Computed values

We ran PBEsol+DMFT on Cu3TlS6 (Cmmm) and found that its electronic heat capacity coefficient γ is 15.33 mJ/(mol K²).
We ran PBEsol+DMFT on V3S5Se (P3m1) (using the Mo3S5Se cell parameters) and found that its electronic heat capacity coefficient γ is 36.945 mJ/(mol K²).
We ran PBEsol+DMFT on TiSnTe4 (P3m1) (on the lattice of ZrSnTe4) and found that its electronic heat capacity coefficient γ is 6.786 mJ/(mol K²).
We ran PBEsol+DMFT on BaCu3O4 (Cmmm) and found that its electronic heat capacity coefficient γ is 24.184 mJ/(mol K²).
We ran PBEsol+DMFT on Cr4Zn2CN (P-3m1) and found that its electronic heat capacity coefficient γ is 23.232 mJ/(mol K²).
When TaFeNi2 (P4/mmm) is calculated with PBEsol+DMFT, the electronic heat capacity coefficient γ is 25.592 mJ/(mol K²).
When Sc2Ti2ReAl3 (I-4m2) is calculated with PBEsol+DMFT, the electronic heat capacity coefficient γ is 3.408 mJ/(mol K²).
When CrW5B8 (C2) is calculated with PBEsol+DMFT, the electronic heat capacity coefficient γ is 18.68 mJ/(mol K²).
When Ir4Pt4Cu5Ni (P1) is calculated with PBEsol+DMFT, the electronic heat capacity coefficient γ is 40.01 mJ/(mol K²).
We ran PBEsol+DMFT on Ti2NiAs (P2_1/m) and found that its electronic heat capacity coefficient γ is 8.672 mJ/(mol K²).
We ran PBEsol+DMFT on Pd6Cu2AgZn3 (P-1) and found that its electronic heat capacity coefficient γ is 9.29 mJ/(mol K²).
We ran PBEsol+DMFT on Pt2Rh (I4/mmm) and found that its electronic heat capacity coefficient γ is 16.491 mJ/(mol K²).
When Ti3MnFe2 (P4/mmm) (P = 2 GPa) is calculated with PBEsol+DMFT, the electronic heat capacity coefficient γ is 21.402 mJ/(mol K²).
We ran PBEsol+DMFT on SrRu2O6 (P-31m) and found that its electronic heat capacity coefficient γ is 9.639 mJ/(mol K²).
When TaNbN2 (Pmm2) is calculated with PBEsol+DMFT, the electronic heat capacity coefficient γ is 0.328 mJ/(mol K²).
When RbCoSe2 (C2/c) is calculated with PBEsol+DMFT, the electronic heat capacity coefficient γ is 15.856 mJ/(mol K²).